Calculated properties

[r²SCAN+U] MnCrNbO6 (P42nm): electron DOS effective mass = 1.8 m0, effective density of states at the conduction band edge at 300 K = 5.9e+19 cm^-3, ΔE to next CB (same spin) = 0.00 eV, m_h = 6.2 m0, hole DOS mass m_dh = 12 m0, valence-band effective DOS at 300 K = 1.1e+21 cm^-3
[r²SCAN+rVV10] C15H15NO3S (P-1): electron DOS effective mass = 6.0 m0, effective density of states at the conduction band edge at 300 K = 3.7e+20 cm^-3, spacing of the two lowest CBs = 0.01 eV, m_h = 12 m0, hole DOS mass m_dh = 10 m0, valence-band effective DOS at 300 K = 8.1e+20 cm^-3